DFT results

Task: estimate the rev-vdW-DF2 result for bcc F₆S (#229).
Answer: cell volume V 201.6 Å³, number of atoms in the cell 14 and volume per atom 14.40 Å³

Q: What does r2SCAN+rVV10 give for HfGe4Bi5 (P2/m)?
A: The unit-cell volume is 2285 Å³ and the number of formula units Z is 8.

Task: estimate the MACE-MPA-0 (machine-learned potential) result for AgAu2CoIn2 (P3m1).
Answer: conventional cell volume 107.2 Å³ and number of formula units Z 1

Task: estimate the r2SCAN+rVV10 result for YGe2Si (Cmcm).
Answer: volume of the unit cell (Z = 4) 319.8 Å³

Task: estimate the DFT-r2SCAN result for Cs₃F₉Mo₂ (#160).
Answer: unit cell volume (hexagonal axes) 814.4 Å³ and number of formula units Z 3

Task: estimate the r2SCAN+rVV10 result for KPdPuSe₃ (#63).
Answer: unit-cell volume 619.0 Å³, number of atoms in the cell 24 and volume per atom 25.79 Å³

Task: estimate the SevenNet-0+D3(BJ) (machine-learned potential) result for CaIn2O4 (Fd-3m).
Answer: cell volume 812.3 Å³ and number of atoms in the cell 56

Task: estimate the DFT-PBEsol result for Mo₂Ru (#164).
Answer: cell volume (6 atoms) 88.71 Å³